First-principles data

Calculations on Fe$_3$Ir intermetallic (I4/mmm, no. 139) with DFT-r2SCAN yield a net magnetic moment μ of 2.37 μB per atom.
Calculations on Zr on Sc's site next to a vacancy of O in cubic Sc2O3 (Ia-3) with DFT-HSE06 yield a binding energy of the complex for Fermi level at the host's own trapped hole's level (energy released on pairing) of -0.86 eV, a binding energy of the complex for Fermi level in the middle of the gap (energy released on pairing) of -0.86 eV, a binding energy of the complex for Fermi level at the conduction band minimum (energy released on pairing) of 0.25 eV and a binding energy of the complex for neutral defects (energy released on pairing) of 0.47 eV.
With DFT-r2SCAN, we obtain for the (101) surface plane of lead yttrium oxide (PbYO) (P4/nmm, no. 129) a surface energy σ of 0.80 J/m2.
With DFT-r2SCAN, we obtain for Hf$_3$NbCo$_8$ intermetallic (R3m, no. 160) a minimum Co–Co interatomic distance of 2.42 Å, a Hf–Co nearest-neighbor distance of 2.79 Å and a Nb–Co nearest-neighbor distance of 2.79 Å.
With DFT-r2SCAN, we obtain for scandium iron germanide (ScFe$_2$Ge$_2$) (Pbcm, no. 57) a number of 4p electrons per germanium atom in filled states of 3.1 and a VBM-referenced center of mass of the occupied Ge 4p partial DOS of -3.86 eV.
Calculations on the (10-11) surface of Y3ScAl8 (R3m) (ending in Al over Y, 3 Al, Y, Al and Sc) with DFT-r2SCAN yield an E$_{vac}$ − E$_F$ of 3.65 eV.
With DFT-r2SCAN, we obtain for TaFe$_5$Pt$_6$ intermetallic (Cmmm, no. 65) a density of states at the Fermi energy of 0.53 per eV per atom.
Calculations on Ti6IrBi2 (P-62m) with DFT-r2SCAN yield a D(E$_F$) with spin-orbit interaction of 0.44 per eV per atom.
With DFT-r2SCAN, we obtain for Na$_2$BaAl$_4$Si$_4$O$_{16}$ (Iba2, no. 45) an energy separation between the two highest valence bands of 0.00 eV.
Calculations on Sr$_2$NiO$_3$Cl (P4/nmm, no. 129) with r²SCAN+U yield a number of 3d electrons per nickel atom in filled states of 8.1, a barycentre of the filled part of the Ni 3d band referenced to the Fermi energy of -3.49 eV, a number of 2p electrons per oxygen atom in filled states of 5.2, a barycentre of the filled part of the O 2p band referenced to the Fermi energy of -2.13 eV, a number of 3p electrons per chlorine atom in filled states of 5.7 and a barycentre of the filled part of the Cl 3p band referenced to the Fermi energy of -3.07 eV.
With DFT-r2SCAN, we obtain for BaIrAl3 (Imma) a ΔH$_f$ of -0.64 eV atom⁻¹.
Calculations on LaYPS (R3m, no. 160) with DFT-PBEsol yield a frequency of the lowest Γ-point optical mode (negative values denote imaginary frequencies) of 124.5 cm-1, a basal-plane resistivity due to electron-phonon scattering at 300 K of 15.61 μΩ-cm, a phonon-limited electrical resistivity ρ$_c$ at 300 K of 14.24 μΩ-cm, a λ$_{ep}$ of 0.250 and an electron mean free path λ (300 K) of 11.59 nm.
Calculations on MnCrTi(PO$_4$)$_3$ (R3c, no. 161) with r²SCAN+U yield a manganese phonon band centre of 158 cm-1, a chromium phonon band centre of 327 cm-1, a titanium phonon band centre of 338 cm-1, a phosphorus phonon band centre of 649 cm-1 and an oxygen phonon band centre of 513 cm-1.
With r²SCAN with HSE06 band edges, we obtain for Mn on the Mg site in diopside (calcium magnesium metasilicate) a 0–0 transition energy for electron capture starting from charge state +1 of 4.08 eV, a reorganization energy for electron capture by the q = +1 defect of 1.41 eV, an average phonon energy ⟨ħω⟩ for electron trapping at a defect of charge +1 of 84 meV, a Huang–Rhys factor S (lower bound, electron capture, q = +1) of 16.8, a classical energy barrier to non-radiative electron capture by the defect in charge state +1 of 1.26 eV and an emission peak energy for radiative electron capture in charge state +1 of 2.67 eV.
With DFT-r2SCAN, we obtain for praseodymium aluminum silicide (Pr$_3$Al$_4$Si$_6$) (P$\bar{3}$m1, no. 164) a G of 44.4 GPa, an E-modulus of 113 GPa, a Poisson coefficient of 0.27, a crystallographic density D$_x$ of 4.21 g/cm3, a bulk modulus −V(∂P/∂V) of 81.1 GPa and a universal anisotropy index (5G_V/G$_R$ + K$_V$/K$_R$ − 6) of 0.54.
With DFT-r2SCAN, we obtain for K2Sn2Si2O7 (P-3m1) a root-mean-square displacement of K along one axis at 298 K of 0.122 Å, a root-mean-square displacement of Sn along one axis at 298 K of 0.088 Å, a root-mean-square displacement of Si along one axis at 298 K of 0.078 Å and a root-mean-square displacement of O along one axis at 298 K of 0.104 Å.
With DFT-r2SCAN, we obtain for zirconium palladium carbide (Zr$_2$PdC) (Cmcm, no. 63) an average atomic basin volume of zirconium from Bader analysis of 13.7 Å^3, an average atomic basin volume of palladium from Bader analysis of 22.1 Å^3 and an average atomic basin volume of carbon from Bader analysis of 14.6 Å^3.
Calculations on the (010) surface plane of Mg$_2$PdAu$_6$ intermetallic (C2/m, no. 12) (3.9 Å film) with rev-vdW-DF2 yield a density of states within about 0.2 eV of the Fermi energy of 0.398 states/eV per atom.
Calculations on lead mercury telluride (PbHg$_2$Te$_3$) (P$\bar{3}$m1, no. 164) (at 1 GPa) with DFT-HSE06 yield a volume of 29.4 Å³ per atom.
With r²SCAN+rVV10, we obtain for titanium iridium telluride (TiIrTe$_4$) (P2/m, no. 10) an interband ε$_2$ at 0.5 eV of 9.6, an interband ε$_2$ at 0.75 eV of 16, an interband ε$_2$ at 1 eV of 12, an interband ε$_2$ at 1.25 eV of 12, an interband ε$_2$ at 1.5 eV of 14 and an interband ε$_2$ at 2 eV of 15.
Calculations on Zr$_3$Rh$_2$Au$_3$ intermetallic (P$\bar{6}$2m, no. 189) with DFT-r2SCAN yield a number of 4d electrons per zirconium atom in filled states of 3.0, a barycentre of the filled part of the Zr 4d band referenced to the Fermi energy of -2.75 eV, a number of 4d electrons per rhodium atom in filled states of 8.3, a barycentre of the filled part of the Rh 4d band referenced to the Fermi energy of -3.02 eV, a number of 5d electrons per gold atom in filled states of 9.6 and a barycentre of the filled part of the Au 5d band referenced to the Fermi energy of -4.94 eV.
Calculations on NpNi$_4$Pt intermetallic (F$\bar{4}$3m, no. 216) with r²SCAN, with independent particles yield a thin-film extinction coefficient (k) at λ = 365 nm of 2.54 and a refractive index n of the film at 365 nm of 2.35.
With HSE06 with spin–orbit coupling, we obtain for hole carriers in strontium platinum hafnium oxide (Sr$_2$PtHfO$_6$) (C2/m, no. 12) a S (600 K, doping 1e+18 cm⁻³) of 800 μV K⁻¹, a S (600 K, doping 1e+19 cm⁻³) of 602 μV K⁻¹, a S (600 K, doping 1e+20 cm⁻³) of 404 μV K⁻¹ and a S (600 K, doping 1e+21 cm⁻³) of 207 μV K⁻¹.
With DFT-r2SCAN, we obtain for a neutral Hf interstitial in Hf3ZrSe3Te5 (P3m1) (48-atom cell) a density of states within about 0.4 eV of the Fermi energy of 0.284 states/eV per atom.
With DFT-r2SCAN, we obtain for lead cadmium hafnium oxide (PbCd$_2$HfO$_6$) (R3, no. 146) a density of states effective mass for electrons of 0.26 mₑ, a conduction-band effective DOS at 300 K of 3.4e+18 cm⁻³, an energy distance from the lowest conduction band to the next of 3.17 eV, a hole effective mass m$_h$* of 3.5 mₑ, a valence band DOS mass of 7.2 mₑ and a N$_v$ at 300 K of 4.8e+20 cm⁻³.
Calculations on strontium platinum silicide (SrPt$_3$Si$_2$) (P6/mmm, no. 191) with vdW-DF2 (remark: without LO-TO splitting) yield a highest phonon wavenumber at q = 0 (without LO–TO splitting) of 293 cm-1.
With r²SCAN+rVV10 shifted to the HSE06 gap, we obtain for C$_{12}$H$_{12}$CdO$_6$ (C2/c, no. 15) a photon energy at which the direct absorption coefficient reaches 1 μm⁻¹ of 3.13 eV, a theoretical absorption edge offset above E$_g$ of 0.01 eV, a photon energy at which the direct absorption coefficient reaches 10 μm⁻¹ of 3.18 eV and a direct contribution to the absorption coefficient at 589 nm of 0.00 per μm.
Calculations on strontium ruthenium oxide (SrRu$_2$O$_6$) (P$\bar{3}$1m, no. 162) (+0.75% biaxial strain in the (11-20) plane) with DFT-PBEsol yield a volume of 13.6 Å³ per atom.
Calculations on Al vacancy in YAG (Y3Al5O12) (Ia-3d) (site 24d at 0.38 0 0.25, in the growth that favours it most) with r²SCAN with HSE06 band edges yield a defect formation energy at mid-gap of 3.21 eV.
With DFT-r2SCAN, we obtain for barium lanthanum tantalum oxide (Ba$_3$LaTa$_2$O$_9$) (P$\bar{3}$m1, no. 164) a 11 component of the elastic stiffness tensor in Voigt notation of 230 GPa, a 12 component of the elastic stiffness tensor in Voigt notation of 94.7 GPa, a 13 component of the elastic stiffness tensor in Voigt notation of 108 GPa, a 33 component of the elastic stiffness tensor in Voigt notation of 159 GPa, a 44 component of the elastic stiffness tensor in Voigt notation of 79.7 GPa and a 14 component of the elastic stiffness tensor in Voigt notation of -22.3 GPa.
Calculations on RaSrSTe (R3m, no. 160) (+1% uniaxial strain along [0001]) with DFT-HSE06 yield a theoretical E$_{gap}$ of 2.48 eV.
Calculations on calcium gallate (CaGa$_2$O$_4$) (R$\bar{3}$m, no. 166) with DFT-HSE06 yield a theoretical E$_{gap}$ of 3.34 eV.